Computed values

Task: estimate the DFT-r2SCAN result for IrGeAs [#14].
Answer: elastic modulus c44 146 GPa, elastic modulus c55 138 GPa, elastic modulus c66 66.0 GPa, elastic modulus c15 0.7 GPa, elastic modulus c25 0.0 GPa and elastic modulus c35 0.2 GPa

Task: estimate the DFT-r2SCAN result for ZrNi12In3 [P4/mmm].
Answer: V/N 12.7 Å³ per atom

Task: estimate the r2SCAN+U result for Ac2CuPdO6 [#14].
Answer: Bader partial charge averaged over Cu sites 1.26 e, Bader partial charge averaged over Pd sites 1.40 e, Bader partial charge averaged over Ac sites 2.29 e and Bader partial charge averaged over O sites -1.21 e

Task: estimate the r2SCAN+rVV10 result for BaBiInBr6 [#163].
Answer: mean Bader basin volume V_Bader of Ba 29.1 Å3, mean Bader basin volume V_Bader of Bi 22.0 Å3, mean Bader basin volume V_Bader of In 31.6 Å3 and mean Bader basin volume V_Bader of Br 43.2 Å3

Q: What does DFT-r2SCAN give for PdGeTeO6 [#163]?
A: The maximum integrated spin magnetization within an atomic sphere is 1.36 Bohr magnetons, the mean spin-splitting energy over the uppermost 1 eV of the occupied bands is 0.003 eV, the mean spin-splitting energy over the first 1 eV of the unoccupied bands is 0.006 eV and the energy difference E_non-AM − E_AM between the most stable non-altermagnetic and altermagnetic orders is 13 meV per magnetic atom.

Task: estimate the r2SCAN+rVV10 result for AlTe [P63/mmc].
Answer: lattice vibrational free energy at 50 K 33 meV/atom, lattice vibrational free energy at 100 K 28 meV/atom, lattice vibrational free energy at 200 K 7 meV/atom, lattice vibrational free energy at 298 K -24 meV/atom, lattice vibrational free energy at 600 K -163 meV/atom and lattice vibrational free energy at 1000 K -405 meV/atom

Task: estimate the DFT-r2SCAN result for Cs2Sr2PuO6 [#12].
Answer: Pu local moment 2.10 Bohr magnetons

Task: estimate the r2SCAN shifted to the HSE06 gap result for alpha-ZrF4.
Answer: direct absorption onset at α = 1 μm⁻¹ 8.07 eV, calculated optical absorption onset relative to E_g 0.65 eV, direct absorption onset at α = 10 μm⁻¹ 8.58 eV, direct absorption coefficient at 589 nm 0.00 per μm and ideal solar cell efficiency η (thickness L = 0.5 μm, direct absorption) 0.0 %

Q: What does HISS give for ZrMoPt4 [Pmmm]?
A: The DOS near E_F (about ±0.2 eV) is 0.396 states/eV per atom.

Task: estimate the r2SCAN+rVV10 with HSE06 band edges result for LaPd3 (111) [Pm-3m] deposited on B (10-11) [R-3m] (remark: this method failed a lab check: a barrier's change between two metals on one substrate).
Answer: n-type barrier height 1.65 eV and p-type barrier height 0.40 eV

Q: What does r2SCAN+rVV10 give for Cu3Ga2Sb3 [#44]?
A: The net spin moment is 0.00 μB per atom.

Q: What does DFT-r2SCAN give for Co2Ni9Zn [#123]?
A: The magnitude of e²qQ/h at the Zn site is 0.696 MHz and the highest NQR transition frequency for Zn is 0.209 MHz.